DFT results

## Ti$_3$N (R$\bar{3}$c)
PET-MAD-S 1.6 (machine-learned potential) results
conventional cell volume (hexagonal axes, 24 atoms): 330.7 Å³

## K$_2$TaNbO$_6$ (Imm2)
DFT (PBEsol) results
unit-cell volume: 254.6 Å³
number of formula units Z: 2

## Mg$_2$WN$_3$ (C2/c)
r2SCAN meta-GGA results
unit-cell volume (24 atoms): 283.0 Å³

## Eu$_4$Pt (P2/m)
DFT (PBEsol) results
volume of the unit cell (Z = 1): 177.4 Å³

## Li3TlI4 (Cmmm)
DFT-LDA results
unit cell volume (Z = 2): 457.0 Å³

## Nb$_2$Si (I4/mcm)
HSE06 hybrid DFT results
unit cell volume: 193.6 Å³
number of formula units Z: 4

## TaMoN (P4/nmm)
r2SCAN meta-GGA results
unit cell volume (6 atoms): 74.00 Å³
volume per atom: 12.33 Å³

## Ti$_2$WNi (Fm$\bar{3}$m)
r2SCAN meta-GGA results
unit cell volume (16 atoms): 232.2 Å³

## MgZr$_2$Ta$_3$C$_6$ (C2/m)
r2SCAN meta-GGA results
cell volume (24 atoms): 282.0 Å³
volume per atom: 11.75 Å³

## La$_3$Cu$_3$Sb$_4$ (I$\bar{4}$3d)
vdW-DF2 results
volume of the unit cell: 1078 Å³
number of atoms in the cell: 40

## MgFe$_3$B$_2$ (P6$_4$22)
r2SCAN meta-GGA results
conventional cell volume (Z = 3): 187.2 Å³

## NiTa$_2$H$_{12}$ (P$\bar{1}$)
r²SCAN+rVV10 results
unit cell volume: 92.10 Å³
number of formula units Z: 1
volume per atom: 6.140 Å³

## Pd$_5$CdP (P4/mmm)
DFT (PBEsol) results
cell volume V: 105.8 Å³
number of formula units Z: 1

## SrCu$_2$O$_2$ (I4$_1$/amd)
r2SCAN meta-GGA results
unit cell volume: 292.0 Å³
number of formula units Z: 4

## Ti$_2$CN (P3m1)
HSE06 hybrid DFT results
unit-cell volume: 115.6 Å³
number of formula units Z: 3

## Tl$_4$H$_2$SeSBr$_2$ (Pm)
DFT (PBEsol) results
unit cell volume (Z = 1): 258.0 Å³
volume per atom: 25.80 Å³

## Sr2Zn2BiSbF2 (P4mm)
r²SCAN+rVV10+SOC results
unit cell volume: 174.8 Å³
number of atoms in the cell: 8

## RuOsB2 (Imm2)
r2SCAN meta-GGA results
cell volume V: 81.52 Å³
number of atoms in the cell: 8
volume per atom: 10.19 Å³

## RbNbBr3 (P63/mmc)
PET-OMat-S (machine-learned potential) results
unit cell volume: 319.4 Å³
number of atoms in the cell: 10

## CdSe (P6$_3$/mmc)
revTPSS results
volume of the conventional unit cell: 92.70 Å³
number of atoms in the cell: 4
volume per atom: 23.17 Å³

## AgCu$_5$O$_3$ (P$\bar{3}$m1)
r²SCANh results
conventional cell volume: 245.7 Å³
number of formula units Z: 2
volume per atom: 13.65 Å³

## In$_2$Al$_3$As$_3$Bi$_2$ (Imm2)
DFT (PBEsol) results
unit cell volume (20 atoms): 565.6 Å³

## CuNi$_2$O$_4$ (Fd$\bar{3}$m)
r2SCAN meta-GGA results
unit cell volume (56 atoms): 533.7 Å³

## Ca$_2$AuGa (Amm2)
SevenNet-l3i5 (machine-learned potential) results
remark: doubtful: it relaxed to a cell whose proportions differ from the given one's by over 8%
unit cell volume (Z = 2): 214.2 Å³